1. MgGeP2 in #122, germanium self-interstitial, under the most favorable growth conditions for the defect: r2SCAN with HSE06 band edges formation energy with Fermi level at valence band top (charge +2) 1.34 eV, formation energy with Fermi level at valence band top (charge +1) 2.12 eV
2. CuRhSc2 in #51: r2SCAN electrons per atom (filled shells, Sc 3d) 1.9, band centre from the Fermi level (filled shells, Sc 3d) -2.25 eV, electrons per atom (filled shells, Rh 4d) 8.4, band centre from the Fermi level (filled shells, Rh 4d) -2.84 eV, electrons per atom (filled shells, Cu 3d) 9.7, band centre from the Fermi level (filled shells, Cu 3d) -3.35 eV
3. Al4N2PAs in #121: PET-OMAD-S (machine-learned potential) volume 15 Å³/atom
4. CaBaSi in #62: r2SCAN + SOC (remark: The undoped crystal's own electrons and holes change the coefficient by 10 μV/K or more up to 10¹⁹ per cm³ at 600 K and up to 10²⁰ at 900 K, and the second set's often at heavier doping and lower temperature too. Those values, of which some even have their sign reversed, hang on the gap, and on giving electrons and holes the same relaxation time. r2SCAN usually makes a gap too narrow. HSE06 gives these bands a gap of 0.68 eV) undoped carriers of each sign (300 K) 3e+15 per cm³, undoped carriers of each sign (600 K) 7.7e+17 per cm³, undoped carriers of each sign (900 K) 8e+18 per cm³
5. Zn4O9As2 in #14: r2SCAN energy of formation -1.5 eV/atom
6. RuTi3 in #71: r2SCAN with the coupling to phonons Sommerfeld coefficient γ in r2SCAN, with any correction for spin-orbit coupling 16.31 mJ/(mol K²)
7. P6_3/mmc Ti3Al (10-10)/C2/c SrSiO3 (11-1): r2SCAN+rVV10 shortest distance across 1.88 Å, interface dipole 0.53 eV
8. HfSrGeO5 in #15: r2SCAN+rVV10 shear modulus 40 GPa, Young's modulus 108 GPa
9. bixbyite Y2O3, migration of the yttrium vacancy, 3- charge state: RPA+ on HSE06's orbitals (remark: not checked against measurements) migration barrier (one hop, over the second shortest distance, 3.53 Å) 2.98 eV
10. Nb2TiC2 in #127: PBEsol energy of formation -0.5 eV/atom
11. BeBa3N2Se in #123: r2SCAN lowest optical phonon at the zone centre (negative if imaginary) -124.2 cm⁻¹
12. Ni3NbSe4 in #215: r2SCAN calculated band gap 0.0 eV